r²SCAN+rVV10 gives amorphous Si oxynitride with 85% N (remark: a learned potential made the glass) a mass density of 3.00 g/cm³.
r2SCAN predicts that ringwoodite (magnesium orthosilicate) has a ΔHf of -3.02 eV/atom. In experiments on it, the formation enthalpy is -2133 kJ/mol, or -3.1584 eV/atom (γ, 298 K).